Calculated properties

DFT-HSE06 predicts that double perovskite LiLa2RuO6 has a spin-alignment-induced bandgap narrowing in HSE06 of 0.30 eV and a HSE06 band gap in the ferromagnetic state of 2.27 eV.